Computed values

* LaAu4Ge2 (space group Cmmm): r2SCAN meta-GGA magnetic moment 0.0 μB per atom
* In2AlP2Bi (space group P-3m1): r²SCAN+rVV10 (remark: doubtful: it includes the strain energy of another functional's geometry) formation energy -0.1 eV per atom
* Mn3RuH (space group P4/mmm): r2SCAN meta-GGA volume 12 Å³ per atom
* Pr2GeBrCl (space group P3m1): r²SCAN+rVV10 (remark: 4f levels left out) energy above hull 7 meV/atom, density 5.12 g/cm³
* Rh6Al2B (space group Fm-3m): r2SCAN meta-GGA bulk modulus 236 GPa
* AlCr4S8 (space group F-43m): r2SCAN meta-GGA log moment slope with log volume 0.48, hydrostatic bulk modulus 72.2 GPa
* MnCo5Ga6 (space group Immm): r2SCAN meta-GGA states at the Fermi level 0.31 per eV per atom
* Li11Mn12(BO3)12 (space group P1): r²SCAN+U density 3.31 g/cm³, energy above competing phases 19 meV/atom